Computed values

Task: estimate the DFT-PBEsol result for BaHfP2 (R-3m).
Answer: unit cell volume (hexagonal axes) 282.3 Å³ and number of formula units Z 3

Q: What does DFT (r2SCAN) give for K$_6$AgSn$_2$ (R$\bar{3}$m)?
A: The unit cell volume (hexagonal axes, 27 atoms) is 1098 Å³.